r²SCAN predicts that selenium on the sulfur site (site 1 of 3) in wurtz-stannite Ag2CdS4Si (1 out of 16) has a unit-cell parameter a of 7.660 Å, a unit cell dimension b of 7.074 Å, a c lattice constant of 6.628 Å, an average distance from the dopant site to its nearest neighbor of 2.267 Å and a ΔV/V (per-atom volumes) of 0.898 %.
GGA-PBEsol gives ScCu2 [I4/mmm] a unit-cell parameter a of 3.251 Å and a c lattice constant of 8.242 Å.
r²SCAN predicts that Al7CaMgSr [#115] (at 6 GPa) has a unit-cell parameter a of 4.252 Å, a c lattice constant of 22.43 Å, a mass per unit volume of 2.793 g/cc, a mean nearest-neighbour distance of 2.702 Å, a d_min(Ca–first shell) of 3.237 Å and a maximum first-shell bond length around calcium of 3.557 Å.
r²SCAN gives YLuN2 [P-3m1] (at 16 GPa) a unit-cell parameter a of 3.323 Å, a c lattice constant of 16.30 Å, a mass per unit volume of 9.329 g/cc, a mean nearest-neighbour distance of 2.347 Å, a d_min(Lu–first shell) of 2.331 Å and a maximum first-shell bond length around lutetium of 2.333 Å.